{"formula": "HgBeS2", "sg": "I-42d, No. 122", "xc": "MACE-MPA-0 (machine-learned potential)", "volume of the conventional unit cell [Å³]": 311.1, "number of atoms in the cell": 16}
{"formula": "In2GeS", "sg": "I-42d, No. 122", "xc": "PET-OMAD-S+D3(BJ) (machine-learned potential)", "volume of the conventional unit cell [Å³]": 426.9, "number of formula units Z": 4}
{"formula": "Sc4Te2Se", "sg": "R-3m", "xc": "PBE", "volume of the conventional unit cell (hexagonal axes, Z = 3) [Å³]": 517.2, "volume per atom [Å³]": 24.63}
{"formula": "Ga2MgTe3Se", "sg": "P1, No. 1", "xc": "SevenNet-l3i5 (machine-learned potential)", "volume of the conventional unit cell [Å³]": 222.9, "number of atoms in the cell": 7}
{"formula": "AlFe5Mn2", "sg": "I4/mmm, No. 139", "xc": "PBEsol", "volume of the conventional unit cell [Å³]": 173.3, "number of atoms in the cell": 16}
{"formula": "TiAuS2", "sg": "R-3m, No. 166", "xc": "r2SCAN+rVV10", "volume of the conventional unit cell (hexagonal axes, Z = 3) [Å³]": 222.4}
{"formula": "Ti5Ge", "sg": "Cmmm, No. 65", "xc": "HSE06", "volume of the conventional unit cell [Å³]": 196.6, "number of formula units Z": 2}
{"formula": "GaOCl", "sg": "Pmmn", "xc": "r2SCAN+rVV10", "volume of the conventional unit cell [Å³]": 95.16, "number of formula units Z": 2}